Calculated properties

When triclinic AuO8RbS2 [P-1, triclinic] is calculated with HSE06, the electronic dielectric constant is 2.93, the refractive index is 1.71, the n_max − n_min is 0.344, the normal-incidence reflectance below the band gap is 0.069 and the high-frequency polarizability α∞ is 16.6 Å³ per formula unit.
When monoclinic CaO6Sr2Ta [P21/c, monoclinic] is calculated with HSE06, the electronic dielectric constant is 10.6, the refractive index is 3.26, the n_max − n_min is 0.953, the normal-incidence reflectance below the band gap is 0.282 and the high-frequency polarizability α∞ is 26.1 Å³ per formula unit.
We ran HSE06 on Na2Mn2Se3 [C2/c] and found that its electronic dielectric constant is 4.62, its refractive index is 2.15, its n_max − n_min is 0.088, its normal-incidence reflectance below the band gap is 0.133 and its high-frequency polarizability α∞ is 22.1 Å³ per formula unit.
We ran r2SCAN and r2SCAN+rVV10 on triclinic Br10PdY6 [P-1, triclinic] and found that its electronic dielectric constant is 7.08, its ε_ion is 3.76, its refractive index is 2.66, its n_max − n_min is 0.366, its normal-incidence reflectance below the band gap is 0.206 and its high-frequency polarizability α∞ is 83.7 Å³ per formula unit.
We ran HSE06 on trigonal Cd5SSe4 [P3m1, trigonal] and found that its electronic dielectric constant is 5.80, its refractive index is 2.41, its n_max − n_min is 0.010, its normal-incidence reflectance below the band gap is 0.171 and its high-frequency polarizability α∞ is 40.7 Å³ per formula unit.
We ran HSE06 on monoclinic CaCoF6Li [C2/c, monoclinic] and found that its electronic dielectric constant is 2.26, its refractive index is 1.50, its n_max − n_min is 0.022, its normal-incidence reflectance below the band gap is 0.041 and its high-frequency polarizability α∞ is 7.74 Å³ per formula unit.
When NaNbO3 [R3c] is calculated with HSE06, the electronic dielectric constant is 4.43, the refractive index is 2.10, the n_max − n_min is 0.082, the normal-incidence reflectance below the band gap is 0.126 and the high-frequency polarizability α∞ is 7.62 Å³ per formula unit.
We ran r2SCAN on orthorhombic O6RbTe2Y [Pnma, orthorhombic] and found that its electronic dielectric constant is 3.32, its ε_ion is 5.53, its refractive index is 1.82, its n_max − n_min is 0.086, its normal-incidence reflectance below the band gap is 0.085 and its high-frequency polarizability α∞ is 18.9 Å³ per formula unit.